Simulation summary

YRhPt2Ge2 (P-3m1) by r2SCAN meta-GGA → DOS(EF) (with SOC) 0.41 per eV per atom
ordered TlAgSe₁.₅S₀.₅ (#5) by r2SCAN+rVV10 → DOS(EF) (with SOC) 0.004 per eV per atom
VRhPt₂ (#123) by r2SCAN meta-GGA → DOS(EF) (with SOC) 0.97 per eV per atom, cohesive energy including spin-orbit coupling 5.54 eV/atom
Ti₆RhPt₅ (#12) by r2SCAN meta-GGA → DOS(EF) (with SOC) 0.63 per eV per atom, cohesive energy including spin-orbit coupling 5.85 eV/atom